Computed values

r²SCAN predicts that Ba2ZnAs2 (Ibam) has a unit cell volume (20 atoms) of 614.8 Å³.
r²SCAN gives NbAu3 (P63/mmc) a cell volume V of 140.9 Å³ and a number of atoms in the cell of 8.
GGA-PBEsol predicts that Mg2Hf5Zr3Zn2 (Imm2) has a volume of the unit cell of 497.5 Å³ and a number of formula units Z of 2.
r²SCAN gives NiSi2P3 (Imm2) a unit cell volume (12 atoms) of 205.0 Å³.
GGA-PBEsol predicts that TaNb2Co9 (R-3m) has a volume of the conventional unit cell (hexagonal axes, Z = 3) of 415.5 Å³ and a volume per atom of 11.54 Å³.
HSE06+D3 gives ordered Hg0.2Cd0.8Te (R3m) a unit cell volume (hexagonal axes) of 1005 Å³, a number of atoms in the cell of 30 and a volume per atom of 33.51 Å³.
rVV10 gives C10H10AuN2Te8 (P-1) a cell volume (Z = 2) of 1112 Å³.
optB88-vdW predicts that WMoS2Te2 (P3m1) has a unit-cell volume of 135.1 Å³ and a number of formula units Z of 1.
GFN1-xTB (tight binding) gives B2NAs (Pmm2) (remark: doubtful: it relaxed to a cell whose proportions differ from the given one's by over 8%) a volume of the unit cell (8 atoms) of 93.17 Å³.
r²SCAN gives TiNb2NiCu6 (P4mm) a volume of the conventional unit cell of 132.4 Å³ and a number of atoms in the cell of 10.
SOGGA predicts that Hg2Zn4SeTe5 (P3m1) has a volume of the conventional unit cell (Z = 1) of 345.4 Å³.
MACE-MPA-0 (machine-learned potential) predicts that Rh4PdPt3O8 (R-3m) has a unit cell volume (hexagonal axes, Z = 3) of 596.5 Å³.
r²SCAN predicts that Pb3Te4 (R-3m) has a cell volume V (hexagonal axes, Z = 3) of 726.6 Å³ and a volume per atom of 34.60 Å³.
r²SCAN predicts that YNbO4 (P-4m2) has a volume of the unit cell of 68.78 Å³ and a number of atoms in the cell of 6.
r²SCAN predicts that KCaCoH6 (F-43m) has a unit cell volume (Z = 4) of 390.6 Å³ and a volume per atom of 10.85 Å³.
r²SCAN predicts that HfPdAl (P-62c) has a unit cell volume (18 atoms) of 311.0 Å³ and a volume per atom of 17.28 Å³.